Calculated properties

## Zr2Ti3VO2 (Imm2)
r²SCAN results
unit-cell volume (Z = 2): 230.0 Å³

## AlFe5Ti6 (#71)
MACE-MPA-0 (machine-learned potential) results
unit-cell volume: 320.7 Å³
number of formula units Z: 2

## Co8Ir2NiRu (#5)
GGA-PBEsol results
unit-cell volume: 271.2 Å³
number of atoms in the cell: 24

## Be3HgS3Te (#156)
r²SCAN results
unit-cell volume (Z = 1): 153.0 Å³

## K2LiP2Ti (#72)
r²SCAN results
unit-cell volume: 572.4 Å³
number of formula units Z: 4

## Te5Tl2 (#12)
GGA-PBEsol results
unit-cell volume: 457.5 Å³
number of atoms in the cell: 14

## HgCdP4 (P21/c)
r2SCAN+rVV10 results
unit-cell volume: 552.0 Å³
number of atoms in the cell: 24

## AuCuPd5Sn (#38)
GGA-PBEsol results
unit-cell volume: 241.9 Å³
number of atoms in the cell: 16

## MgGa(CN2)2(OH) (#1)
r2SCANh results
unit-cell volume: 208.6 Å³
number of atoms in the cell: 20

## BaIn2PdPt (#107)
DFT-LDA results
unit-cell volume: 229.4 Å³
number of atoms in the cell: 10
volume per atom: 22.94 Å³

## O8SSeTe2 (#8)
r²SCAN results
unit-cell volume: 369.0 Å³
number of atoms in the cell: 24
volume per atom: 15.37 Å³

## Ba3OsP6Rh3Ru2 (#22)
GGA-PBEsol results
unit-cell volume: 1161 Å³
number of atoms in the cell: 60
volume per atom: 19.35 Å³

## Ti3Se (I-4)
r²SCAN results
unit-cell volume (Z = 8): 519.4 Å³

## Ba3BiP (#187)
r2SCANh results
unit-cell volume: 206.1 Å³
number of atoms in the cell: 5

## AuCu2In (#119)
r²SCAN results
unit-cell volume (Z = 2): 123.0 Å³
volume per atom: 15.37 Å³

## TiNbO4 (I-4m2)
SevenNet-0 (machine-learned potential) results
unit-cell volume (Z = 2): 152.1 Å³